First-principles data

Formula  Symmetry  Theory  Result
Bi2Sn4Se7  C2/m  r²SCAN+rVV10  cell volume (26 atoms) 739.7 Å³
TaBiPb₂O₆  P4/mmm  MACE-MPA-0 (machine-learned potential)  unit-cell volume (10 atoms) 156.3 Å³